First-principles data

## orthorhombic K2CuAuI4 [Fmm2]
r2SCAN+rVV10 results
conventional cell volume (Z = 4): 1182 Å³

## hcp Pd
BLYP results
conventional cell volume (2 atoms): 32.73 Å³

## rhombohedral GaAl3P3Bi [R3m]
HISS+SOC results
conventional cell volume (hexagonal axes, Z = 3): 542.2 Å³
volume per atom: 22.59 Å³

## LiGdGe30Te24Se8 [Cm]
r2SCAN+rVV10 results
conventional cell volume (128 atoms): 3389 Å³

## xenotime YPO4 [I41/amd]
HSE06 hybrid DFT results
conventional cell volume: 287.0 Å³
number of formula units Z: 4
volume per atom: 11.96 Å³

## Sc4Fe3RuIn4 [Imm2]
PET-OMat-S (machine-learned potential) results
conventional cell volume (24 atoms): 428.4 Å³
volume per atom: 17.85 Å³

## rhombohedral ZrTaCo3Ni [R3m]
r2SCAN meta-GGA results
remark: doubtful
conventional cell volume (hexagonal axes): 241.0 Å³
number of formula units Z: 3

## LaSc2NC2 [P-3m1]
mBEEF results
conventional cell volume (6 atoms): 87.27 Å³

## tetragonal MgCo4Ge6 [I-42m]
SevenNet-l3i5 (machine-learned potential) results
conventional cell volume: 331.9 Å³
number of atoms in the cell: 22

## rhombohedral Lu2In2GaN5 [R-3m]
OFR2 results
conventional cell volume (hexagonal axes): 366.4 Å³
number of atoms in the cell: 30

## ZnCN2 [R-3m]
HSE06 hybrid DFT results
conventional cell volume (hexagonal axes, 12 atoms): 129.1 Å³

## monoclinic CSi2 [C2/m]
r2SCAN meta-GGA results
conventional cell volume (12 atoms): 159.6 Å³

## rhombohedral Ti2GaP [R-3m]
r2SCAN+SOC results
conventional cell volume (hexagonal axes, 12 atoms): 196.2 Å³

## In4Al2PAs5 [P3m1]
revTPSS results
conventional cell volume (Z = 1): 313.8 Å³
volume per atom: 26.15 Å³

## ThCr2Si2-type LaIr2Si2
r2SCAN meta-GGA results
conventional cell volume (10 atoms): 176.6 Å³

## tetragonal Ga2AlAs3 [I-4m2]
AM05 results
conventional cell volume: 274.5 Å³
number of atoms in the cell: 12

## MoRh2 [Immm]
rev-vdW-DF2 results
conventional cell volume (Z = 2): 86.57 Å³

## orthorhombic V3B4 [Immm]
SevenNet-l3i5 (machine-learned potential) results
conventional cell volume (14 atoms): 119.9 Å³

## rhombohedral Ta2V3Cr [R-3m]
SCAN+rVV10 results
conventional cell volume (hexagonal axes, 18 atoms): 258.7 Å³

## cubic Lu2OsAg [Fm-3m]
r2SCAN meta-GGA results
conventional cell volume: 316.3 Å³
number of formula units Z: 4
volume per atom: 19.77 Å³

## hexagonal PI3 [P63cm]
rev-vdW-DF2 results
conventional cell volume: 306.5 Å³
number of formula units Z: 2

## rhombohedral Ag4Al3 [R3]
r2SCAN meta-GGA results
conventional cell volume (hexagonal axes, 21 atoms): 344.4 Å³

## hexagonal NbNi2 [P63/mmc]
CHGNet 0.3.0 (machine-learned potential) results
conventional cell volume (Z = 4): 156.1 Å³

## rhombohedral Pb8Si7C [R3m]
PET-OMAD-S (machine-learned potential) results
conventional cell volume (hexagonal axes, Z = 3): 1341 Å³